DFT results

Task: estimate the r2SCAN result for CdAg2Mg in Fm-3m, cubic.
Answer: volume of the conventional unit cell 292.8 Å³ and number of formula units Z 4

Q: What does MS-B86bl give for TaSi in Pnma?
A: The volume of the conventional unit cell is 121.3 Å³ and the number of formula units Z is 4.

Q: What does PET-OMat-S (machine-learned potential) give for AgAu2Cu2 in C2/c, monoclinic?
A: The volume of the conventional unit cell (20 atoms) is 311.3 Å³.

Task: estimate the r2SCAN result for laurionite-type HPbOBr.
Answer: volume of the conventional unit cell (Z = 4) 307.5 Å³

Task: estimate the r2SCAN result for Al3Zr5 in P6_3/mcm, hexagonal.
Answer: volume of the conventional unit cell (Z = 2) 333.4 Å³

Task: estimate the r2SCAN result for PaNaO3 in Pm-3m, cubic.
Answer: volume of the conventional unit cell (5 atoms) 81.15 Å³ and volume per atom 16.23 Å³

Q: What does PBEsol give for Al4Ag5 in P-1, triclinic?
A: The volume of the conventional unit cell is 145.3 Å³ and the number of formula units Z is 1.

Task: estimate the r2SCAN result for RhNi2Y3Sb3 in Imm2, orthorhombic.
Answer: volume of the conventional unit cell (Z = 2) 393.7 Å³ and volume per atom 21.87 Å³

Q: What does r2SCAN give for SrZn2 in I41/amd?
A: The volume of the conventional unit cell (Z = 4) is 303.7 Å³.

Q: What does LDA give for Si7C5Ge2 in R3m?
A: The volume of the conventional unit cell (hexagonal axes, 42 atoms) is 536.4 Å³.

Task: estimate the vdW-DF-cx result for GaZrPd2 in Fm-3m, cubic.
Answer: volume of the conventional unit cell (Z = 4) 260.2 Å³ and volume per atom 16.26 Å³

Q: What does SCAN give for Ga2Sc2Mg in P4/mbm, tetragonal?
A: The volume of the conventional unit cell (10 atoms) is 197.2 Å³.

Task: estimate the HSE06 result for Hf2CSn MAX phase.
Answer: volume of the conventional unit cell (8 atoms) 138.6 Å³

Task: estimate the PBE result for calcite-type FeCO3.
Answer: volume of the conventional unit cell (hexagonal axes) 298.2 Å³, number of atoms in the cell 30 and volume per atom 9.940 Å³

Task: estimate the r2SCAN result for cubic perovskite RuBaO3 (remark: doubtful).
Answer: volume of the conventional unit cell 65.03 Å³ and number of atoms in the cell 5

Task: estimate the GFN1-xTB (tight binding) result for B3AlP4 in P-4m2, tetragonal.
Answer: volume of the conventional unit cell 113.1 Å³ and number of atoms in the cell 8

Task: estimate the SevenNet-l3i5 (machine-learned potential) result for LiScRu2O6 in Pmc21.
Answer: volume of the conventional unit cell 208.5 Å³ and number of atoms in the cell 20

Task: estimate the CHGNet 0.3.0 (machine-learned potential) result for K2TlIn in F-43m.
Answer: volume of the conventional unit cell (Z = 4) 555.0 Å³

Task: estimate the r2SCAN result for Al16Co7Li6 in Fm-3m, cubic.
Answer: volume of the conventional unit cell 1614 Å³ and number of atoms in the cell 116

Q: What does r2SCAN give for Co6WTa in I4mm, tetragonal?
A: The volume of the conventional unit cell (16 atoms) is 184.4 Å³.

Q: What does PBEsol+D3(BJ) give for SrTl2P2 in P63/mmc?
A: The volume of the conventional unit cell (10 atoms) is 264.1 Å³.

Q: What does PBEsol give for ZrZnInAl in Pmmm?
A: The volume of the conventional unit cell is 71.95 Å³, the number of formula units Z is 1 and the volume per atom is 17.99 Å³.

Task: estimate the HSE03 result for FeN in I4/mmm, tetragonal.
Answer: volume of the conventional unit cell (Z = 2) 37.93 Å³ and volume per atom 9.483 Å³

Q: What does r²SCAN+U give for Ba2MoO4 in Immm?
A: The volume of the conventional unit cell (Z = 2) is 221.3 Å³ and the volume per atom is 15.81 Å³.